{"formula": "CsRbLiAlH6", "sg": "P3m1", "xc": "mBEEF", "volume per atom [A^3/atom]": 16.4}